* CuSr2TeO6 [I4/m]: r2SCAN+U Debye mean of the sound speeds 3.33 km/s, highest sound speed in any direction 6.54 km/s, lowest sound speed in any direction 2.70 km/s, acoustic impedance of a polycrystal 35.6 MRayl, least lattice thermal conductivity at 300 K by Cahill's model 1.05 W/(m K)
* β-SrCN2: r2SCAN+rVV10 Debye mean of the sound speeds 1.52 km/s, highest sound speed in any direction 7.02 km/s, lowest sound speed in any direction 0.54 km/s, acoustic impedance of a polycrystal 15.6 MRayl, least lattice thermal conductivity at 300 K by Cahill's model 0.66 W/(m K)